| Formula | Symmetry | Functional | Result |
|---|---|---|---|
| LaPd2SnP | P4/nmm | r2SCAN | electrons per atom (filled shells, La 5d) 2.1; band centre from the Fermi level (filled shells, La 5d) -2.55 eV; electrons per atom (filled shells, La 4f) 0.2; band centre from the Fermi level (filled shells, La 4f) -2.04 eV; electrons per atom (filled shells, Pd 4d) 9.2; band centre from the Fermi level (filled shells, Pd 4d) -3.46 eV |
| Ca5GaGe2 | I4/mcm | r2SCAN | formation energy -0.6 eV per atom |